{"compound": "trigonal ordered Ge0.25Si0.75O2", "space_group": "P3_221, trigonal", "method": "GW (G₀W₀@r2SCAN)", "computed energy gap [eV]": 8.85}
{"compound": "HfGeO4", "space_group": "Pmn21", "method": "HISS+SOC", "computed energy gap [eV]": 4.99}
{"compound": "rhombohedral BSiAsN4", "space_group": "R3, rhombohedral", "system": "on the lattice of BSiPN4", "method": "r²SCAN", "computed energy gap [eV]": 5.00}
{"compound": "monoclinic PtS6F2", "space_group": "C2/m, monoclinic", "system": "on the lattice of NiS6F2", "method": "rVV10", "computed energy gap [eV]": 1.19}
{"compound": "orthorhombic barium tungsten nitride Ba3WN4", "space_group": "Pbca, orthorhombic", "method": "HSE", "computed energy gap [eV]": 2.93}
{"compound": "monoclinic CaAsP", "space_group": "Pm, monoclinic", "method": "HSE", "computed energy gap [eV]": 0.10}
{"compound": "trigonal cesium rhodium cadmium hydride CsRhCdH6", "space_group": "P312, trigonal", "method": "HSE", "computed energy gap [eV]": 3.40}
{"compound": "monoclinic potassium lithium hafnium selenide K2Li2HfSe4", "space_group": "C2/m, monoclinic", "method": "GGA-PBEsol", "computed energy gap [eV]": 0.95}